Calculated properties

| Compound | Space group | Functional | Remark | Result |
|---|---|---|---|---|
| Ba₄CoCuSi₆ | Fmm2 | AM05 | - | net moment per formula unit 0.29 μB |
| IrIn₂O₆ | P4₂/mnm | r2SCAN meta-GGA | other calculations of this phase find no net moment | net magnetic moment 1.07 μB/formula unit |
| η-Ti₄Cu₂O | - | r2SCAN meta-GGA | the magnetic order is undecided | magnetic moment per formula unit 2.22 μB |
| TlAuGeTe₃ | I422 | r2SCAN meta-GGA | - | magnetic moment per formula unit 0.00 μB |
| CoIn₁₁W₁₂O₄₈ | Cmmm | r2SCAN+U | the magnetic order is undecided | magnetic moment 14.00 μB/formula unit |
| IrAu₁₅Al₃₂ | Im3̄m | r2SCAN meta-GGA | - | net moment per formula unit 0.00 μB |
| nickel titanate | R3 | r2SCAN meta-GGA | doubtful: two programs disagree under PBEsol; another spin order may be lower | net magnetic moment 2.0 μB/formula unit |
| Sr₂Ir₂O₇ | Fd3̄m | r2SCAN meta-GGA | - | net magnetisation 1.00 μB per formula unit |
| YScF6 | Pmc21 | r2SCAN meta-GGA | - | net moment per formula unit 0.00 μB |
| W₃CrSi₈ | P4/mmm | r2SCAN meta-GGA | - | net magnetisation 0.00 μB per formula unit |
| Nd₂Ta₂O₇Cl₂ | C2/m | HSE06 hybrid DFT | 4f moments left out | magnetic moment 0.00 μB/formula unit |
| TlO(OH) | R3m | r2SCAN+rVV10 | - | total spin moment 0.00 μB per formula unit |
| BiScO4 | I41md | r2SCANh | - | total spin moment per formula unit 0.00 μB |
| TaRh₆In₅ | Cmmm | DFT-LDA | - | total spin moment per formula unit 0.00 μB |
| silicon carbide | Pnma | r2SCAN meta-GGA | - | total spin moment 0.00 μB/formula unit |
| LaPd₄Si₂ | P4₂/mnm | r2SCAN meta-GGA | - | magnetic moment per formula unit 0.00 μB |
| Th₃SiN | Cmcm | r2SCAN meta-GGA | - | magnetic moment 0.00 μB per formula unit |
| Tl₄WO₅ | I4 | r2SCAN+rVV10 | - | magnetic moment 0.00 μB per formula unit |
| V₄Se₃S₅ | Cm | r2SCAN+D3(BJ)-ATM | another spin order may be lower | magnetic moment 4.14 μB per formula unit |
| LaNdH₆ | R3̄m | DFT (PBEsol) | another spin order may be lower | magnetic moment per formula unit 3.1 μB |
| Fe7Rh2Pd3 | P-4m2 | r2SCAN meta-GGA | - | magnetic moment 23.68 μB/formula unit |
| Ba₂Sn₂Bi | Cmmm | r2SCAN+rVV10 | - | magnetic moment per formula unit 0.00 μB |
| CdMn3Se4 | P3m1 | DFT (PBE) | another spin order may be lower | magnetic moment 15.00 μB per formula unit |
| ZrFe5B2 | Immm | r2SCAN meta-GGA | - | net moment per formula unit 10.85 μB |